## Ni2RhPt2 (space group P4mm)
r2SCAN results
remark: the magnetic order is undecided
net moment per formula unit: 0.00 μB

## Ni2CoFeB2 (space group Fmm2, orthorhombic)
LDA results
total spin moment: 2.51 μB per formula unit